DFT results

Task: estimate the DD-RSH-CAM result for orthorhombic Li2O (space group Pnma).
Answer: theoretical smallest direct gap 9.502 eV

Task: estimate the r²SCAN+rVV10 result for zincblende GaBi (space group F-43m).
Answer: reflectance (450 nm) 39 %, reflectance (550 nm) 39 %, reflectance (633 nm) 43 % and reflectance (650 nm) 44 %

Task: estimate the r²SCAN+U result for tetragonal Rb2NpO4 (space group I4/mmm).
Answer: field gradient Vzz (Rb) -1.37 ×10²¹ V/m², field gradient's asymmetry (Rb) 0.00, quadrupole coupling size (Rb) 4.42 MHz and highest NQR line (Rb) 2.21 MHz

Task: estimate the DFT-r2SCAN result for monoclinic Rb2Se2O7 (space group C2/c).
Answer: bulk modulus 22 GPa

Task: estimate the DFT-HSE06 result for tetragonal CsLiZnTe2 (space group I-4m2).
Answer: theoretical smallest direct gap 2.530 eV and hole mass (harmonic mean over directions) 0.471 m_e

Task: estimate the r²SCAN + SOC result for Fe4Ni3Si (space group Immm).
Answer: spin magnetisation 1.67 T

Q: What does r²SCAN+U give for monoclinic Ba7Fe7F34 (space group C2/m)?
A: The energy of formation is -3.4 eV per atom.

Q: What does r²SCAN+rVV10 give for monoclinic CsMnSe2 (space group C2/c)?
A: The net moment is 0.0 μB per atom.

Q: What does r²SCAN+rVV10 give for triclinic PbUF7 (space group P-1)?
A: The nearest neighbours (U–F) is 2.07 Å and the nearest neighbours (Pb–F) is 2.28 Å.

Q: What does DFT-r2SCAN give for Zr3NiN (space group Cmcm)?
A: The width of hyperbolic range is 0.00 eV and the mean interband ε2 from 800 to 2500 nm is 33.

Task: estimate the DFT-r2SCAN result for orthorhombic BeSiN2.
Answer: band edge's slope at 300 K (conduction edge at a fixed lattice) -0.14 meV/K, band edge's zero point shift (conduction edge at a fixed lattice) -210 meV and band edge's shift at 300 K (conduction edge at a fixed lattice) -225 meV

Measurements on unstrained ZnS (zincblende, F-43m) find a band gap of 3.7 eV (300 K).
Task: estimate the DD-r²SCANH result for trigonal ZnS (space group P3m1) (-1.5% biaxial strain in the (10-10) plane, other dimensions held).
Answer: theoretical band gap 4.0 eV

Task: estimate the DFT-r2SCAN result for monoclinic ordered BeSiAs1.5P0.5(101) surface (space group C2).
Answer: surface energy 1.1 J/m²

Q: What does DFT-r2SCAN give for orthorhombic LaFeSi2 (space group Cmcm)?
A: The plasma frequency is 1.67 eV, the rms Fermi velocity is 2.32 ×10⁵ m/s, the resistivity times mean free path is 44.9 ×10⁻¹⁶ Ω m², the lowest plasma frequency is 1.57 eV, the highest plasma frequency is 1.83 eV and the resistivity times mean free path along best axis is 38.7 ×10⁻¹⁶ Ω m².

Task: estimate the DFT-r2SCAN result for tetragonal CrMnPd4Ga2 (space group P4/mmm).
Answer: net moment 0.0 μB per atom

Task: estimate the DFT-HSE06 result for hexagonal CrPdP (space group P-62m) (spins 120° order).
Answer: net moment 0.0 μB per atom

Task: estimate the r²SCAN+rVV10 with HSE06 band edges result for Ia-3 Lu2O3(110) on R-3m NaLuS2(10-11).
Answer: valence offset (film less substrate) -1.99 eV and conduction offset (film less substrate) 0.474 eV

Task: estimate the r²SCAN+U result for trigonal HfMo2O8 (space group P-31c).
Answer: density 4.66 g/cm³ and energy above competing phases -7 meV/atom

Task: estimate the DFT-r2SCAN result for orthorhombic Sr2Cu3 (space group Cmcm).
Answer: volume 25 Å³ per atom

Task: estimate the DFT-r2SCAN result for cubic YNi4Cd (space group F-43m).
Answer: mean spins with what they induce (Ni) 0.16 μB

Q: What does DFT-HSE06 give for HgIn2S4 thiospinel?
A: The electronic permittivity is 7.13, the refractive index is 2.67, the birefringence is 0.000, the reflectance below the gap is 0.207 and the electronic polarisability is 26.3 Å³ per formula unit.

Q: What does PBEsol+SOC give for CoVO3 (space group R-3) (remark: doubtful)?
A: The density of states within about 0.2 eV of the Fermi level is 0.902 states/eV per atom, the largest spin moment on one atom is 2.339 μB and the largest orbital moment on one atom, in size is 0.154 μB.

Q: What does r²SCAN+U give for orthorhombic CaV4O10 (space group Pmm2)?
A: The elastic constant (C44) is 20.8 GPa, the elastic constant (C55) is 31.7 GPa and the elastic constant (C66) is 63.6 GPa.

Q: What does DFT-r2SCAN give for Y2RhSn2 (space group C2/m)?
A: The interband ε2 (0.5 eV) is 36, the interband ε2 (0.75 eV) is 30, the interband ε2 (1 eV) is 27, the interband ε2 (1.25 eV) is 21, the interband ε2 (1.5 eV) is 17 and the interband ε2 (2 eV) is 16.

Q: What does DFT-r2SCAN give for tetragonal Sc4TaRh5 (space group P4/mmm)?
A: The wavelength (dip in reflectance) is 440 nm and the reflectance (dip in reflectance) is 32 %.

Task: estimate the DFT-r2SCAN result for MgHg (space group Pm-3m).
Answer: bulk modulus 56 GPa

Q: What does Stillinger-Weber (force field) give for rhombohedral ordered Cd0.25Hg0.75S (space group R3m) (at 0.5 GPa)?
A: The lowest optical phonon at the zone centre (negative if imaginary) is 40.91 cm⁻¹.

Task: estimate the HSE06 + SOC result for mobile holes (h⁺) in tetragonal CdBeS2 (space group I-42d).
Answer: highest power factor over relaxation time (with a coefficient of at least 100 microvolt per K, 300 K) 15 ×10¹⁰ W/(m K² s)

Q: What does DFT-HSE06 give for AgAsF6 (space group R-3)?
A: The theoretical least direct gap is 4.49 eV and the theoretical band gap with spin-orbit coupling is 4.39 eV.

Task: estimate the DFT-HSE06 result for tetragonal Ti2ZrCo3 (space group P4/mmm) (remark: doubtful: it includes the strain energy of another functional's geometry).
Answer: energy of formation -0.1 eV per atom

Q: What does DFT-r2SCAN give for cubic VIrGe(311) surface (space group F-43m) (terminated by half a layer of Ir, with Ge beneath, from the bulk band edges)?
A: The surface electron affinity is 4.2 eV.

Q: What does DFT-HSE06 give for orthorhombic BaN2F (space group Pmmn)?
A: The sizes of the largest moments within atomic spheres (N) is 0.16 μB.